Computed values

- YScCd (I4mm): AM05 DOS near E_F (about ±0.2 eV) 1.705 states/eV per atom, avg. Fermi velocity v_F 1.839 10⁵ m/s
- FeGeMoO6 (P42nm), at 300 K: r2SCAN+U κ_lat (a axis) 14 W/(m K), lattice contribution to the b-axis thermal conductivity 14 W/(m K), κ_L,c 14 W/(m K)
- YPaS4 (C2/m): r2SCAN+rVV10 formation energy from the elements -2.00 eV per atom
- FeB-type HfSi: LDA formation energy from the elements -0.90 eV per atom; vs expt.: formation enthalpy = -142 kJ/mol (298 K)
- Si56B44 glass (at.%, mass density 2.219 g cm⁻³): r2SCAN+rVV10 (remark: a learned potential made the glass) elastic modulus 141.959 GPa, CN_avg 4.690, average bond length d_avg 2.084 Å, formation energy relative to the pure elements 0.314 eV per atom, P -4.195 GPa
- Sr2SmSbO6 (P21/c), Li on Sr's site: HSE06 (remark: further charges may be stable; 4f levels left out) transition level ε(+/-) measured from the VBM 0.70 eV, transition level ε(+/-) measured down from the CBM 4.93 eV
- Zr6Ga2Al (P-62m), (10-10) slab, 6.5 Å film: HSE06 calculated electronic band gap 0.00 eV
- Cu2SnTeS2 (Cmc21): r²SCAN total magnetic moment per atom 0.00 μB per atom
- Ag2PbO2 (C2/c): r2SCAN+SOC relaxation-time-normalized electrical conductivity of the undoped crystal along its most conductive axis at 900 K 0.00093 ×10¹⁸ per Ω m s, second-largest principal value of intrinsic σ/τ at 900 K 0.00072 ×10¹⁸ per Ω m s, undoped σ/τ along the least conducting axis at 900 K 0.00070 ×10¹⁸ per Ω m s
- Zn5S4Te (P3m1): Stillinger-Weber (force field) (remark: without LO-TO splitting) ω_max(Γ) 453 1/cm
- Li2Pt(IO3)6 (P3), Li interstitial (Li_{i}): r2SCAN with HSE06 band edges (remark: further charges may be stable) transition level ε(+/0) measured from the VBM 2.35 eV, transition level ε(+/0) measured down from the CBM 1.18 eV
- BaGa2Br6 (R3): r2SCAN+rVV10 shifted to the HSE06 gap long-wavelength refractive index 1.87, electronic part of the relative permittivity (ε_el) 3.49, n at 589 nm 1.92, long-wavelength birefringence 0.012, Δn at 589 nm 0.001, ν_d 23
- MgZn3Se4 (I-42m): an estimate of the branch point (r2SCAN) charge neutrality level above the VBM 1.51 eV
- GdCu4Ag (F-43m): r²SCAN average Gd vibrational frequency ω_av 111 1/cm, average Cu vibrational frequency ω_av 155 1/cm, average Ag vibrational frequency ω_av 98 1/cm
- Mg2Sc6NO (Fm-3m): LDA (remark: doubtful: the average over energy may be far from the value at the Fermi level itself, and can even change the other way) DOS near E_F (about ±0.2 eV) 0.880 states/eV per atom
- SnGeO3 (R-3): r2SCAN+rVV10 V_zz at the O nucleus -9.33 ×10²¹ V/m², η_Q(O) 0.10, absolute value of the nuclear quadrupole coupling constant of oxygen 5.77 MHz, O NQR frequency ν_NQR (highest line) 1.73 MHz
- Cu2NiSnS4 (C2), Mössbauer signal from 119Sn nuclei: r²SCAN isomer shift at Sn nuclei (CaSnO3 or SnO2 standard) 1.73 mm/s, tin quadrupole splitting Δ -0.17 mm/s, V_zz at the Sn nucleus 2.03 ×10²¹ V/m², η_Q(Sn) 0.46
- Cd2AuGaTe4 (I-42m): r2SCAN+rVV10 nearest-neighbour Ga–Te distance 2.64 Å, nearest-neighbour Au–Te distance 2.74 Å, nearest-neighbour Cd–Te distance 2.81 Å
- Ce2YN3 (Immm): r²SCAN volume-normalised absorption cross-section of a small spherical particle in water over 400–700 nm 13 μm²/μm³, volume-normalised absorption cross-section of a small spherical particle in water over 700–1350 nm 14 μm²/μm³
- Si7C (I-42m): r²SCAN a 5.173 Å, lattice parameter c 10.24 Å, mass per unit volume 2.527 g/cc, nearest-neighbor distance averaged over all atoms 2.096 Å, minimum first-shell distance around Si 1.947 Å, maximum distance from Si to its first-shell neighbors 2.397 Å
- La4Ir (I41/amd): r²SCAN number of 5d electrons per lanthanum atom in filled states 2.2, lanthanum 5d band centre (filled states only, Fermi level at zero) -1.38 eV, number of 4f electrons per lanthanum atom in filled states 0.1, lanthanum 4f band centre (filled states only, Fermi level at zero) -1.70 eV, number of 5d electrons per iridium atom in filled states 7.9, iridium 5d band centre (filled states only, Fermi level at zero) -3.05 eV
- Ba3CaTe4 (Cmmm): HSE06 calculated E_g (direct) 2.24 eV, calculated energy gap including spin-orbit interaction 1.93 eV, calculated lowest direct bandgap including spin-orbit interaction 1.95 eV
- cubic ruthenium aluminide (110) on a body-centered cubic tungsten(110) substrate: r2SCAN+rVV10 ideal work of separation 5.39 J/m², shortest nearest-neighbour distance across the interface 2.44 Å, CPD -0.169 eV
- Mg2Ir5CuB2 (P4/mbm), Mössbauer signal from 193Ir nuclei: r²SCAN mean isomer shift δ with respect to metallic iridium -0.32 mm/s
- NiSnO3 (R-3), -2.25% uniaxial strain along [11-20]: PBEsol volume per atom 10.9 Å^3/atom
- NiAl (Pmmn): HSE12s lowest Γ-point phonon frequency excluding acoustic modes (imaginary reported as negative) 109.0 1/cm
- CaYAuIn (P4mm): r²SCAN hyperbolic window width 0.00 eV, mean interband ε″ (800–2500 nm) 34
- CuAsSe (Pbcn): r²SCAN electronic band gap at the r2SCAN level without SOC 0.08 eV
- Cu2B2S3Se (P1), C2 order with 50% unlike pairs: PBEsol+D3(BJ) calculated electronic band gap 1.65 eV
- KHBr2 (R-3m): vdW-DF2 (remark: doubtful: it relaxed to a cell whose proportions differ from the given one's by over 8%) volume per atom 36.0 Å^3/atom
- RbSbTe4 (P-1), temperature: 300: r2SCAN+rVV10 c-axis lattice thermal conductivity at room temperature from the Boltzmann transport equation with r2SCAN 0.50 W/(m K)
- CsBeAs (P4/nmm): WC lowest Γ-point phonon frequency excluding acoustic modes (imaginary reported as negative) 53.19 1/cm